[PET-MAD-S 1.6 (machine-learned potential)] At2Cl2Cs2Ge [I4/mmm, tetragonal], on the lattice of Cs2SnCl2At2: elastic constant C11 = 17.28 GPa, elastic constant C12 = 10.38 GPa, elastic constant C13 = 1.01 GPa, elastic constant C33 = 17.22 GPa, elastic constant C44 = -1.17 GPa
[PET-OMAD-S (machine-learned potential)] AsHgSr [P-6m2, hexagonal], on the lattice of SrAuAs: elastic constant C11 = 101.6 GPa, elastic constant C12 = 107.3 GPa, elastic constant C13 = 35.05 GPa, elastic constant C33 = 74.24 GPa, elastic constant C44 = 27.43 GPa
[MS2] rock-salt HLi: elastic constant C11 = 91.1 GPa; vs observed: C11 = 66.33 GPa (single crystal, 298 K, natural Li isotopes, adiabatic)
[PET-OMAD-S (machine-learned potential)] ordered Al0.5In2.5Zr2 [P4/mmm, tetragonal] (remark: doubtful: the cell is unstable against strain in DFT): elastic constant C11 = 122.6 GPa, elastic constant C12 = 49.47 GPa, elastic constant C13 = 60.60 GPa, elastic constant C33 = 150.7 GPa, elastic constant C44 = -62.87 GPa